Simulation summary

We ran r2SCAN+rVV10 on the Al (100)/ML arsenene contact and found that its unrelaxed work of separation W_sep is 0.444 J/m2, its sheet-to-surface distance is 2.624 Å, its contact work function is 4.467 eV and its change in E_vac after adding the 2D layer is -0.026 eV. We ran r2SCAN+rVV10 on monolayer ZrS2 on Co(0001) and found that its unrelaxed work of separation W_sep is 1.424 J/m2, its sheet-to-surface distance is 2.012 Å, its contact work function is 5.122 eV and its change in E_vac after adding the 2D layer is 0.080 eV. We ran r2SCAN+rVV10 on the Ga (010)/ML MoSe₂ contact and found that its unrelaxed work of separation W_sep is 0.546 J/m2, its sheet-to-surface distance is 2.706 Å, its contact work function is 4.754 eV and its change in E_vac after adding the 2D layer is -0.267 eV. When the Al (111)/ML SnS₂ contact is calculated with r2SCAN+rVV10 (remark: the sheet didn't stay whole), the unrelaxed work of separation W_sep is 6.59 J/m2, the sheet-to-surface distance is 1.64 Å, the contact work function is 4.12 eV and the change in E_vac after adding the 2D layer is 1.87 eV. We ran r2SCAN+rVV10 on monolayer WSe2 on Ta2Se and found that its unrelaxed work of separation W_sep is 0.354 J/m2, its sheet-to-surface distance is 3.35 Å, its contact work function is 3.76 eV and its change in E_vac after adding the 2D layer is 0.159 eV. When the HfSiS/ML InSe contact is calculated with r2SCAN+rVV10, the unrelaxed work of separation W_sep is 0.288 J/m2, the sheet-to-surface distance is 3.12 Å, the contact work function is 4.75 eV and the change in E_vac after adding the 2D layer is -0.0278 eV. We ran r2SCAN+rVV10 on the PdTe₂/ML ZrS₃ contact and found that its unrelaxed work of separation W_sep is 0.288 J/m2, its sheet-to-surface distance is 3.39 Å, its contact work function is 4.79 eV and its change in E_vac after adding the 2D layer is 0.0692 eV. When the Pt₃Sn (111)/ML GaSe contact is calculated with r2SCAN+rVV10, the unrelaxed work of separation W_sep is 0.670 J/m2, the sheet-to-surface distance is 2.67 Å, the contact work function is 5.25 eV and the change in E_vac after adding the 2D layer is -0.984 eV. When the CuZn (110)/ML MoTe₂ contact is calculated with r2SCAN+rVV10, the unrelaxed work of separation W_sep is 0.680 J/m2, the sheet-to-surface distance is 2.72 Å, the contact work function is 4.82 eV and the change in E_vac after adding the 2D layer is -0.633 eV. When monolayer MoS2 on Ti(10-11) is calculated with r2SCAN+rVV10 (remark: the sheet didn't stay whole), the unrelaxed work of separation W_sep is 3.55 J/m2, the sheet-to-surface distance is 1.63 Å, the contact work function is 4.20 eV and the change in E_vac after adding the 2D layer is 0.825 eV. When the MoSi₂ (110)/ML InSe contact is calculated with r2SCAN+rVV10, the unrelaxed work of separation W_sep is 0.758 J/m2, the sheet-to-surface distance is 2.691 Å, the contact work function is 4.141 eV and the change in E_vac after adding the 2D layer is 0.232 eV.